compound; symmetry; case; functional; result
InGaPAs; R3m; -3% biaxial strain in the (0001) plane; r²SCAN; "energy relative to the unstrained structure 21.50 meV/atom; average of the two in-plane principal stresses (tension taken as positive) -4.952 GPa"
beta-cristobalite SiO2; I-42d; sheared by +1.5% between the [110] and [001] axes; N12; "energy relative to the unstrained structure 0.150 meV/atom; tangential stress 0.510 GPa"